First-principles data

AlRu2Sn (#123) by r2SCAN -> mean linear thermal expansivity at 300 K 8.800 ppm/°C, average Grüneisen parameter at 300 K 2.187, isobaric heat capacity at 300 K 94.88 J/(mol K), entropy (298.15 K) 116.40 J/(mol K)
AlLa2NY (#123) by PBEsol -> mean linear thermal expansivity at 300 K 7.817 ppm/°C, average Grüneisen parameter at 300 K 1.118, isobaric heat capacity at 300 K 119.10 J/(mol K), entropy (298.15 K) 178.80 J/(mol K)
chalcopyrite MgP2Sn by PBEsol -> mean linear thermal expansivity at 300 K 3.242 ppm/°C, average Grüneisen parameter at 300 K 0.397, isobaric heat capacity at 300 K 88.92 J/(mol K), entropy (298.15 K) 115.76 J/(mol K)
YMgPt2Sb2 (P-4m2) by PET-OMAD-S (machine-learned potential) -> mean linear thermal expansivity at 300 K 11.55 ppm/°C, average Grüneisen parameter at 300 K 1.961, isobaric heat capacity at 300 K 146.64 J/(mol K), entropy (298.15 K) 233.58 J/(mol K)